At the r²SCAN level, TiFeRhGe in #216 (cell parameters taken from MnFeRhGe) shows a C12 of 235.9 GPa, a C44 of 116.2 GPa, a highest spin magnetic moment among all atomic sites of 1.297 μB, an isotropic Poisson ratio (VRH) of 0.383, a longitudinal sound velocity vl (polycrystalline) of 6.079 km/s and a transverse acoustic velocity vT in polycrystalline form of 2.649 km/s.